Formula & Symmetry & Functional & Remark & Formation energy [eV per atom] \\
\hline
Ga2InAs2Sb & I-4m2 & LDA & doubtful: it includes the strain energy of another functional's geometry & -0.19 \\
SrCrO2 & Amm2 & r2SCAN+U & - & -2.52 \\